Calculated properties

Calculations on Zn<sub>2</sub>PtO<sub>4</sub> (No. 65) with MACE-MPA-0 (machine-learned potential) yield a unit cell volume of 167.0 Å³, a number of formula units Z of 2 and a volume per atom of 11.93 Å³.